{"formula": "K2Zn21Se22", "sg": "P-4m2", "xc": "r²SCAN+rVV10", "unit cell volume [Å³]": 1027, "number of atoms in the cell": 45, "volume per atom [Å³]": 22.82}
{"formula": "trigonal YAuTe2", "sg": "P-3m1", "xc": "SCAN", "unit cell volume (4 atoms) [Å³]": 109.9}
{"formula": "cubic ReSTe", "sg": "F-43m", "xc": "PBE", "unit cell volume [Å³]": 1056, "number of atoms in the cell": 48}
{"formula": "CaAgF4", "sg": "I4/mcm", "xc": "SevenNet-l3i5 (machine-learned potential)", "unit cell volume [Å³]": 345.8, "number of atoms in the cell": 24, "volume per atom [Å³]": 14.41}
{"formula": "CrCl2", "sg": "Cmc21", "xc": "SevenNet-0+D3(BJ) (machine-learned potential)", "remark": "not the ground state", "unit cell volume [Å³]": 263.1, "number of formula units Z": 4}
{"formula": "cubic LiAg3ZrSe4", "sg": "P-43m", "xc": "TM", "unit cell volume (Z = 1) [Å³]": 227.0, "volume per atom [Å³]": 25.22}
{"formula": "TaWMo", "sg": "Fmm2", "xc": "SevenNet-l3i5 (machine-learned potential)", "unit cell volume [Å³]": 200.8, "number of atoms in the cell": 12, "volume per atom [Å³]": 16.73}
{"formula": "Co3(PO4)4", "sg": "P21/c", "xc": "r²SCAN+U", "unit cell volume [Å³]": 601.2, "number of formula units Z": 2}
{"formula": "monoclinic Pt4GeSi3", "sg": "Pm", "xc": "r²SCAN", "unit cell volume [Å³]": 123.4, "number of formula units Z": 1, "volume per atom [Å³]": 15.42}
{"formula": "LuF3", "sg": "P63/mmc", "xc": "r²SCAN", "unit cell volume (8 atoms) [Å³]": 88.16}
{"formula": "tetragonal TaNbN", "sg": "P4/nmm", "xc": "WC", "unit cell volume (6 atoms) [Å³]": 77.55, "volume per atom [Å³]": 12.92}
{"formula": "cubic Ru2FeSn", "sg": "Fm-3m", "xc": "PBEsol", "unit cell volume (Z = 4) [Å³]": 232.4, "volume per atom [Å³]": 14.53}